Simulation summary

Compound  Space group  System  Functional  Polycrystalline shear wave velocity [km s⁻¹]  Debye temperature derived from elastic moduli [K]
HfTi2Zn2Al2  Cm, No. 8  Cm ordering, 70% unlike pairs  SevenNet-0 (machine-learned potential)  1.992  263.3
MgZn2STeSe  C2, No. 5  -  DFT-PBEsol  2.223  256.3
Nb3Mn  Cmmm, No. 65  -  DFT-PBEsol  2.555  341.9
W3PN2  R32  -  DFT-PBEsol  1.919  284.8
NiPd3O4  Fmmm  -  PET-OMAD-S (machine-learned potential)  2.208  328.3
Cd5HgSe2Te4  C2  -  PET-MAD-S 1.6+D3(BJ) (machine-learned potential)  1.444  151.7
In3NAsSb  Cm, No. 8  Cm ordering, 67% unlike pairs  SevenNet-0 (machine-learned potential)  1.253  141.8
Ca3ZnO4  Pm-3m, No. 221  -  DFT (LDA)  4.506  645.7
Sc3RhGaAl2SnGe  Imm2  -  PET-MAD-S 1.6 (machine-learned potential)  3.233  404.4
NaMgVO4  Cmcm  -  DFT-PBEsol  3.741  544.5
AlInV2O8  C2/m  -  DFT-PBEsol  3.590  517.0
KCaBrI2  P2_1/m, No. 11  -  DFT-PBEsol  1.011  98.23